[r²SCAN] SrIr2BeB (I4mm): volume of the conventional unit cell = 172.0 Å³, number of atoms in the cell = 10
[HSE06+D3] Sn₂P₂Se₆ (P2₁/c): volume of the conventional unit cell = 479.4 Å³, number of atoms in the cell = 20